First-principles data

According to r²SCAN, GaI (Fm-3m) has a magnetization M of 0.0 Bohr magnetons per atom.

At the r2SCAN+rVV10 level, AuLuRb₂Br₆ (I4/mmm) shows a magnetization M of 0.0 Bohr magnetons per atom.

At the PBEsol level, GaMg₃Sr (P4/nmm) shows a magnetization M of 0.0 Bohr magnetons per atom.

At the HSE06+D3 level, NaZnP (Pnma) shows a magnetization M of 0.0 Bohr magnetons per atom.

At the r²SCAN level, Ni₃YKAs₃O (P4/mmm) shows a magnetization M of 0.0 Bohr magnetons per atom.

According to r2SCAN+rVV10, CoSbSe (Pmn2₁) has a magnetization M of 0.0 Bohr magnetons per atom.

According to HSE06, LuLiRb₂F₆ (R3̄m) has a magnetization M of 0.0 Bohr magnetons per atom.

According to r²SCAN, SrAlCH (P3m1) has a magnetization M of 0.0 Bohr magnetons per atom.